Simulation summary

calcium lanthanum yttrium telluride (CaLaY2Te4) (P4/mmm), wavelength: 555, thickness: 200 by DFT (PBEsol) => lowest plasma energy Ep over electric-field directions 4.70 eV, ratio of the second-largest to the largest principal plasma energy 1, reflectance (555 nm) 16 %, −Re(ε)/Im(ε) at a wavelength of 555 nm 0.00, L* value 47, a* (+ red, − green) 0.00
NiSbO4 (Cmmm) by r2SCAN meta-GGA => lowest plasma energy Ep over electric-field directions 1.14 eV, ratio of the second-largest to the largest principal plasma energy 0.62, solar absorption efficiency of a flat surface 71 %, visible light transmittance of a film 10 nm thick 70 %, −Re(ε)/Im(ε) at a wavelength of 633 nm 0.00, reflectance (633 nm) 18 %
calcium thorium phosphide (Ca2Th4P5) (R-3m) by r2SCAN meta-GGA => lowest plasma energy Ep over electric-field directions 1.40 eV, ratio of the second-largest to the largest principal plasma energy 1, solar absorption efficiency of a flat surface 55 %, visible light transmittance of a film 200 nm thick 1 %, −Re(ε)/Im(ε) at a wavelength of 555 nm 0.00, reflectance (555 nm) 24 %